Simulation summary

Formula  Symmetry  System  Method  Remark  Result  measured
AsSbSe2Te  R3m, No. 160  -  r2SCAN+rVV10  -  mean onsite force constant of the antimony atoms 79 N/m; mean onsite force constant of the arsenic atoms 67 N/m; mean onsite force constant of the tellurium atoms 82 N/m; mean onsite force constant of the selenium atoms 68 N/m  -
BeS5Zn4  I-4m2, No. 119  -  DFT (PBEsol)  -  static dielectric constant κ 9  -
Br2GeNdSm  P3m1, No. 156  -  HSE06 hybrid DFT  4f levels left out  calculated band gap 0.4 eV  -
CuGd3S7Si  P63, No. 173  -  r2SCAN meta-GGA  -  E above hull 0.0 meV atom⁻¹; cohesive energy E_c 5.20 eV/atom; crystal density 5.31 g/cc  -
Al3C3Sc  P63/mmc, No. 194  electrons as charge carriers  HSE06 + SOC  -  thermopower S with 1e+18 carriers/cm³ at room temperature -498 μV/K; thermopower S with 1e+19 carriers/cm³ at room temperature -302 μV/K; thermopower S with 1e+20 carriers/cm³ at room temperature -126 μV/K; thermopower S with 1e+21 carriers/cm³ at room temperature -36 μV/K  -
Ge2MgO5  P-1, No. 2  (110) surface, O-terminated, with O, O and O beneath, from the bulk band edges  HSE06 hybrid DFT  -  VBM depth below vacuum 8.8 eV  -
h-BN  P63/mmc  -  HSE06+BSE  -  binding energy of the first direct exciton 0.850 eV; optical gap (lowest bright exciton) 5.225 eV; refractive index at λ = 589 nm from the Bethe–Salpeter equation 2.183  exciton binding energy 150 meV (hexagonal, approximate), refractive index 1.8 (hexagonal)
HgSnSr  P63/mmc, No. 194  -  r2SCAN+rVV10  -  calculated band gap 0.0 eV  -
Br5CdInRb2  Cmc21, No. 36  -  r2SCAN+rVV10  -  E above hull 75 meV atom⁻¹; cohesive energy E_c 2.80 eV/atom; crystal density 4.17 g/cc  -
Ca3Ga2P4  C2/c, No. 15  (110) surface, P-terminated, with Ga beneath, from the bulk band edges  r2SCAN meta-GGA  -  E_vac − E_CBM 2.6 eV  -
Hf3FeRh2  P4/mmm  -  r2SCAN meta-GGA  -  net magnetic moment μ 0.2 μB per atom  -
AuLa4Pd3  Pmm2, No. 25  -  r2SCAN meta-GGA  -  single-crystal elastic constant C11 90.0 GPa; single-crystal elastic constant C12 54.8 GPa; single-crystal elastic constant C13 58.5 GPa; single-crystal elastic constant C22 90.4 GPa; single-crystal elastic constant C23 68.4 GPa; single-crystal elastic constant C33 86.3 GPa  -
La4N2Te2Se  C2/m  -  r2SCAN+rVV10  -  bulk elastic modulus 53 GPa  -
N3ZnZr4  P63/mmc, No. 194  -  r2SCAN meta-GGA  -  PDOS(E_F) of zinc 3d orbitals per eV per atom of Zn 0.027; PDOS(E_F) of zirconium 4d orbitals per eV per atom of Zr 0.65; PDOS(E_F) of nitrogen 2p orbitals per eV per atom of N 0.084  -
Na3NdSc2Te6  C2/m, No. 12  Zr_{Nd}  r2SCAN+rVV10 with HSE06 band edges  4f levels left out  (0/+) donor level above the valence band 1.01 eV; (0/+) donor level below the conduction band 0.50 eV; (−/0) acceptor level above the valence band 1.39 eV; (−/0) acceptor level below the conduction band 0.13 eV  -
BiCa2NaO5  Immm, No. 71  -  DFT-LDA  -  effective mass of electrons 0.50 m_0  -
trigonal HfS2(0001) covered by trigonal AlPO4(0001)  -  -  r2SCAN+rVV10  -  interface separation energy 0.34 J/m^2; shortest interatomic distance across the interface 2.56 angstrom; interfacial dipole 1.08 eV  -
AgAu2BaZn2  P-3m1, No. 164  -  r2SCAN meta-GGA  -  Bader volume averaged over Ba sites 27.7 Å^3; Bader volume averaged over Ag sites 18.3 Å^3; Bader volume averaged over Au sites 27.7 Å^3; Bader volume averaged over Zn sites 15.6 Å^3  -
BeHgTe2  I-42d, No. 122  (110) surface  HSE06, as a correction to r2SCAN+rVV10  -  surface HSE06 ionization potential 5.41 eV; electron affinity χ of the lowest-energy surface calculated with HSE06 3.52 eV  -
Cs3CeSb2Te6  C2/m  -  r2SCAN+rVV10 shifted to the HSE06 gap  -  refractive index along c* at a wavelength of 589 nm 2.91; RI at 589 nm (vibration direction 7° from b) 3.34; refractive index at 589 nm in a direction 7° from the a axis 3.35  -
BaAu2P4  Fddd  self-trapped hole  r2SCAN meta-GGA  no self-trapped carrier was found  polaron stabilization energy 0.00 eV  -
CuZn(110) on BeO(10−10) (wurtzite structure)  -  -  r2SCAN+rVV10  -  interface spacing 2.36 angstrom  -
Cl6H8N2Re  Fm-3m, No. 225  -  r2SCAN+rVV10  -  calculated band gap 1.6 eV  -
c-zirconium(IV) nitride  -  C_{N}  HSE06 hybrid DFT  -  (−/+) transition level above the valence band 0.80 eV; (−/+) transition level below the conduction band 0.76 eV  -
P-4m2 AlGaAs2(100) [zincblende (110)] on I-42m Cu2ZnSiTe4(001)  -  -  r2SCAN+rVV10 with HSE06 band edges  -  valence band offset of AlGaAs2 with respect to Cu2ZnSiTe4 -0.76 eV; conduction band offset of AlGaAs2 with respect to Cu2ZnSiTe4 0.12 eV  -
BiFMoO4  C2/m, No. 12  (20-1) surface, O-terminated, with Bi beneath  r2SCAN meta-GGA  -  E_surf 0.2 J/m^2  -
Al2O3-Ta2O5-ZrO2 glass (14.8 mol% ZrO2 and 13 mol% Ta2O5, balance Al2O3)  -  -  r2SCAN+rVV10  a learned potential made the glass  volumetric mass density 4.43 g/cc  -
B2O3-GeO2-TiO2 glass (29 mol% GeO2 and 26.1 mol% TiO2, balance B2O3)  -  -  r2SCAN+rVV10  a learned potential made the glass  mass per unit volume 2.631 g/cc; elastic modulus (E) 36.522 GPa; mean coordination of the cations 3.536; average bond length 1.565 angstrom; formation energy -2.475 eV/atom  -
ordered Mg0.75Zn0.25Se  P-43m, No. 215  absolute temperature 600 K  r2SCAN+rVV10  -  third-order force as a percentage of the second-order force for classical thermal displacements 30; 100 × τ_4ph⁻¹/τ_total⁻¹ for heat-carrying modes 27; coherence contribution to lattice thermal conductivity in percent 3  -
InP/In0.9375Al0.0625As0.1875P0.8125 on InP(001)  -  -  HSE06 + SOC  -  conduction band offset of In0.9375Al0.0625As0.1875P0.8125 with respect to InP -0.005 eV; valence band offset of InP with respect to In0.9375Al0.0625As0.1875P0.8125 -0.074 eV; calculated band gap of InP 1.384 eV; calculated band gap of In0.9375Al0.0625As0.1875P0.8125 1.306 eV  -
Cs2Lu2SSb2  I4/mmm, No. 139  -  r2SCAN+rVV10  -  DOS at E_F with SOC 0.21 per eV per atom  -
ordered Sr2.5Ca2.5Sb3  Amm2, No. 38  -  r2SCAN+rVV10  -  Bader volume averaged over Sr sites 23.2 Å^3; Bader volume averaged over Ca sites 16.2 Å^3; Bader volume averaged over Sb sites 52.8 Å^3  -